First-principles data

crystal & space group & theory & result \\
\hline
V$_{2}$WO$_{8}$ & #3 & DFT (LDA) & volume of the unit cell (11 atoms) 136.2 Å³; volume per atom 12.39 Å³ \\
VAs & I41md & r2SCAN+rVV10 & unit cell volume 119.9 Å³; number of formula units Z 4 \\
PbSb3 & R-3m & DFT-r2SCAN & cell volume (hexagonal axes, Z = 6) 781.8 Å³ \\
IrRh & #123 & DFT-PBE & unit cell volume (Z = 1) 28.51 Å³; volume per atom 14.25 Å³ \\
ScAuCd & P4/mmm & DFT-PBEsol & unit cell volume 114.2 Å³; number of atoms in the cell 6; volume per atom 19.03 Å³ \\
GaH$_{2}$F & #123 & DFT-r2SCAN & cell volume (4 atoms) 44.84 Å³ \\
CsNaPdH$_{2}$ & #160 & DFT-HSE06 & unit cell volume (hexagonal axes) 399.1 Å³; number of atoms in the cell 15 \\
HgGa$_{2}$Se$_{2}$ & #166 & DFT (LDA) & volume of the unit cell (hexagonal axes, Z = 3) 374.9 Å³ \\
AuLi$_{2}$F$_{3}$ & #139 & DFT-PBE & cell volume 165.4 Å³; number of atoms in the cell 12; volume per atom 13.78 Å³ \\
Fe6PtGe & P4/mmm & DFT-PBE & conventional cell volume 99.76 Å³; number of atoms in the cell 8 \\
Na3Tl5S8 & C2 & DFT-r2SCAN & cell volume (32 atoms) 814.7 Å³; volume per atom 25.46 Å³ \\
monoclinic Mg₄Zn₄TeSSe₆ & Cm, No. 8 & DFT-PBEsol & unit-cell volume 782.4 Å³; number of formula units Z 2 \\
Sr$_{2}$Ge$_{2}$TeO$_{9}$ & #23 & DFT-PBEsol & unit cell volume (56 atoms) 752.6 Å³ \\
ordered ZnSe$_{0.5}$Te$_{0.5}$ & #115 & Stillinger-Weber (force field) & volume of the unit cell 102.6 Å³; number of atoms in the cell 4; volume per atom 25.64 Å³ \\
3C-SiC & - & PET-OMAD-S (machine-learned potential) & unit cell volume (Z = 4) 82.77 Å³ \\
Mn$_{2}$Al$_{3}$Si$_{2}$ & #8 & SevenNet-0 (machine-learned potential) & unit-cell volume 183.2 Å³; number of atoms in the cell 14 \\
InGa$_{4}$As$_{5}$ & #119 & GFN1-xTB (tight binding) & unit cell volume 485.0 Å³; number of formula units Z 2; volume per atom 24.25 Å³ \\
W2Cu & Fmmm & DFT-r2SCAN & volume of the unit cell (12 atoms) 175.8 Å³ \\
Ac$_{2}$InSe$_{4}$I & #55 & DFT-r2SCAN & volume of the unit cell 479.8 Å³; number of atoms in the cell 16; volume per atom 29.99 Å³ \\
Y$_{2}$Zn$_{17}$ & #166 & DFT-r2SCAN & unit cell volume (hexagonal axes) 880.6 Å³; number of atoms in the cell 57 \\
BaZn$_{3}$Al$_{3}$ & #11 & DFT-r2SCAN & unit cell volume 291.1 Å³; number of formula units Z 2 \\
B2 MgAg & - & DFT (LDA) & unit cell volume 33.86 Å³; number of formula units Z 1 \\
TaPd$_{2}$ & #71 & rev-vdW-DF2 & unit cell volume 94.06 Å³; number of formula units Z 2; volume per atom 15.68 Å³ \\
W6Mo & Fmmm & r2SCAN+rVV10 & cell volume V (Z = 4) 438.3 Å³; volume per atom 15.66 Å³ \\